Computed values

[r2SCAN+D3(BJ)-ATM] C (space group Fd-3m), shear strain of +1.12% between the [001] and [110] directions: minimum optical phonon frequency ω_min at the Γ point (imaginary modes negative) = 1313 cm-1, average high-frequency dielectric constant = 5.785, static refractive index n(0) averaged over directions = 2.405; vs experiment: unstrained C (diamond, Fd-3m): electronic permittivity = 5.66, refractive index = 2.38 (average index)
[GGA-PBEsol] B2 PdMn, shear strain of +3.6% between the [110] and [001] directions (remark: not the ground state): minimum optical phonon frequency ω_min at the Γ point (imaginary modes negative) = 194.6 cm-1
[r²SCAN] Ge5SSeTe3 (space group Cm), +2% (001) biaxial strain: minimum optical phonon frequency ω_min at the Γ point (imaginary modes negative) = 32.82 cm-1
[rev-vdW-DF2] InS (space group I4/mmm): minimum optical phonon frequency ω_min at the Γ point (imaginary modes negative) = -28.52 cm-1
[GGA-PBEsol] In3P2Bi (space group I-4m2) (remark: doubtful: the k-mesh, or the interpolation on it, may be too coarse): minimum optical phonon frequency ω_min at the Γ point (imaginary modes negative) = 25.91 cm-1
[LDA] Mn2SeTe (space group P3m1) (remark: not the ground state): minimum optical phonon frequency ω_min at the Γ point (imaginary modes negative) = 40.40 cm-1
[PET-OMAD-S (machine-learned potential)] YMgGe (space group I4/mmm): minimum optical phonon frequency ω_min at the Γ point (imaginary modes negative) = 93.85 cm-1
[r2SCAN+D3(BJ)] Sb4Se3 (space group R-3m), +2% uniaxial deformation along [1-100]: minimum optical phonon frequency ω_min at the Γ point (imaginary modes negative) = 24.38 cm-1
[r²SCAN] AlScPAs (space group R3m), +1% (11-20) biaxial strain: minimum optical phonon frequency ω_min at the Γ point (imaginary modes negative) = 35.96 cm-1, average high-frequency dielectric constant = 8.136, static refractive index n(0) averaged over directions = 2.852
[rVV10] rucklidgeite (Bi2PbTe4): minimum optical phonon frequency ω_min at the Γ point (imaginary modes negative) = 28.71 cm-1
[EAM (force field)] Pt2Cu5Ni (space group I4/mmm): minimum optical phonon frequency ω_min at the Γ point (imaginary modes negative) = 64.71 cm-1
[HSE] Zn2Pt2LaEu (space group P-3m1): minimum optical phonon frequency ω_min at the Γ point (imaginary modes negative) = 56.07 cm-1
[MACE-MPA-0 (machine-learned potential)] Ga2ZnAu2 (space group P-3m1): minimum optical phonon frequency ω_min at the Γ point (imaginary modes negative) = 36.43 cm-1
[r²SCAN] Au2Nb3 (space group I4/mmm), -1.2% (001) biaxial strain: minimum optical phonon frequency ω_min at the Γ point (imaginary modes negative) = 92.30 cm-1
[HISS] BiY2O2 (space group I4/mmm), +4.5% uniaxial deformation along [100]: minimum optical phonon frequency ω_min at the Γ point (imaginary modes negative) = 55.32 cm-1
[LDA] AuY2LiO2Te2 (space group P-4m2): minimum optical phonon frequency ω_min at the Γ point (imaginary modes negative) = 40.86 cm-1
[HSEsol] MoNi (space group Pmma), on the lattice of MoIr: minimum optical phonon frequency ω_min at the Γ point (imaginary modes negative) = 29.87 cm-1
[HISS] Ni3Hf (space group Pm-3m): minimum optical phonon frequency ω_min at the Γ point (imaginary modes negative) = 143.5 cm-1
[PBEsol+D3(BJ)] Rb4ClBr3 (space group Pm-3m), -1.2% uniaxial deformation along [110]: minimum optical phonon frequency ω_min at the Γ point (imaginary modes negative) = 29.00 cm-1
[rVV10] BAl3N3Sb (space group P3m1): minimum optical phonon frequency ω_min at the Γ point (imaginary modes negative) = 43.90 cm-1
[MACE-MPA-0+D3(BJ) (machine-learned potential)] 2H-WS2 (space group P6_3/mmc), shear strain of +2.25% between the [11-20] and [0001] directions: minimum optical phonon frequency ω_min at the Γ point (imaginary modes negative) = 20.36 cm-1
[r²SCAN] Mg5SeTe4 (space group I-4m2): minimum optical phonon frequency ω_min at the Γ point (imaginary modes negative) = 41.55 cm-1, average high-frequency dielectric constant = 4.858, static refractive index n(0) averaged over directions = 2.204, birefringence n∥ − n⊥ relative to the optic axis = 0.004
[HSE] Ca2SrHf2O7 (space group I4/mmm): minimum optical phonon frequency ω_min at the Γ point (imaginary modes negative) = -110.8 cm-1
[rigid-ion Morse (force field)] cubic CaSiO3 perovskite, +3% (110) biaxial strain: minimum optical phonon frequency ω_min at the Γ point (imaginary modes negative) = 160.7 cm-1